r²SCAN run on Mg2VO3 (I4/mmm) finished: unit-cell volume (Z = 2) = 114.6 Å³
r2SCAN+U run on FrNpBr6 (R-3m) finished: unit-cell volume (hexagonal axes) = 959.0 Å³, number of formula units Z = 3
B3PW91 run on CaSnS2 (P4/mmm) finished: unit-cell volume (4 atoms) = 96.33 Å³, volume per atom = 24.08 Å³
PBE run on SrAsBr (Pnma) finished: unit-cell volume (Z = 4) = 340.1 Å³
r2SCAN+rVV10 run on Hf2ZrN4 (Pnma) finished: unit-cell volume (Z = 4) = 322.0 Å³
Tersoff (force field) run on SiGe (P-6m2) finished: unit-cell volume = 85.12 Å³, number of formula units Z = 2
r²SCAN run on Na3AgBi2O6 (C2) finished: unit-cell volume = 328.1 Å³, number of atoms in the cell = 24
r²SCAN run on Mn4AsTe3 (P-6m2) finished: unit-cell volume (8 atoms) = 181.7 Å³, volume per atom = 22.71 Å³
r²SCAN run on Li3Lu4Pt4Si4 (P-43m) finished: unit-cell volume = 252.4 Å³, number of atoms in the cell = 15, volume per atom = 16.83 Å³
PET-OMat-S (machine-learned potential) run on HfZrVSe6 (P3m1) finished: unit-cell volume (9 atoms) = 220.2 Å³, volume per atom = 24.46 Å³
PBEsol run on columbium (Nb) (Fm-3m) finished: unit-cell volume (4 atoms) = 72.26 Å³, volume per atom = 18.06 Å³
r²SCAN run on Ga3AlSb2PN (Pm) finished: unit-cell volume (Z = 1) = 167.1 Å³
r²SCAN run on Gd2Ni5Cu8Al4 (C2/m) finished: unit-cell volume (Z = 2) = 517.9 Å³
LDA run on ScLaSi2 (Amm2) finished: unit-cell volume (Z = 2) = 170.5 Å³
SevenNet-0 (machine-learned potential) run on GaLuO3 (R-3) finished: unit-cell volume (hexagonal axes, Z = 6) = 354.2 Å³
PBEsol run on InGa2B2N5 (I-4m2) finished: unit-cell volume (Z = 2) = 191.1 Å³